Cd2BeSi2O7 [P-421m]
functional: an optimally tuned hybrid (PBE-based, with a spin-orbit correction)
calculated excess of the least direct gap over the band gap, by the optimally tuned hybrid: 0.12 eV

Pb2Na2O3 [#199]
functional: an optimally tuned hybrid (PBE-based, with a spin-orbit correction)
calculated excess of the least direct gap over the band gap, by the optimally tuned hybrid: 0.02 eV

LiLuSiO4 (lithium lutetium orthosilicate) [#60]
functional: an optimally tuned hybrid (PBE-based, with a spin-orbit correction)
calculated excess of the least direct gap over the band gap, by the optimally tuned hybrid: 0.00 eV

Na4P4O8N4H4·2H2O [C2/c]
functional: an optimally tuned hybrid (PBE-based)
calculated excess of the least direct gap over the band gap, by the optimally tuned hybrid: 0.00 eV
tuned share of exact exchange at short range: 33.1 %
spread of the Wannier function that it's tuned on: 1.39 Å²

BeLa2O4 [#14]
functional: an optimally tuned hybrid (PBE-based, with a spin-orbit correction)
calculated excess of the least direct gap over the band gap, by the optimally tuned hybrid: 0.01 eV

LiBiOI2 [P4/nmm]
functional: an optimally tuned hybrid (PBE-based, with a spin-orbit correction)
calculated excess of the least direct gap over the band gap, by the optimally tuned hybrid: 0.00 eV

Ba2OTe [#129]
functional: an optimally tuned hybrid (PBE-based, with a spin-orbit correction)
calculated excess of the least direct gap over the band gap, by the optimally tuned hybrid: 0.00 eV

Hf2LaRbO6 [#123]
functional: an optimally tuned hybrid (PBE-based, with a spin-orbit correction)
calculated excess of the least direct gap over the band gap, by the optimally tuned hybrid: 0.11 eV

ZnAl2Se4 (zinc aluminum selenide) [#82]
functional: an optimally tuned hybrid (PBE-based, with a spin-orbit correction)
calculated excess of the least direct gap over the band gap, by the optimally tuned hybrid: 0.00 eV

thortveitite-type indium pyrosilicate
functional: an optimally tuned hybrid (PBE-based, with a spin-orbit correction)
calculated excess of the least direct gap over the band gap, by the optimally tuned hybrid: 0.10 eV

Bi2AgRbSe4 [#166]
functional: an optimally tuned hybrid (PBE-based, with a spin-orbit correction)
calculated excess of the least direct gap over the band gap, by the optimally tuned hybrid: 0.46 eV

AlWO4 [C2/m]
functional: an optimally tuned hybrid (PBE-based, with a spin-orbit correction)
calculated excess of the least direct gap over the band gap, by the optimally tuned hybrid: 0.05 eV

AgBS2 [#122]
functional: an optimally tuned hybrid (PBE-based, with a spin-orbit correction)
calculated excess of the least direct gap over the band gap, by the optimally tuned hybrid: 0.15 eV

GaLiSi2O6 clinopyroxene [#15]
functional: an optimally tuned hybrid (PBE-based, with a spin-orbit correction)
calculated excess of the least direct gap over the band gap, by the optimally tuned hybrid: 0.16 eV

CuCsO [#63]
functional: an optimally tuned hybrid (PBE-based, with a spin-orbit correction)
calculated excess of the least direct gap over the band gap, by the optimally tuned hybrid: 0.02 eV

BeLi3TeCl3 [#160]
functional: an optimally tuned hybrid (PBE-based, with a spin-orbit correction)
calculated excess of the least direct gap over the band gap, by the optimally tuned hybrid: 0.05 eV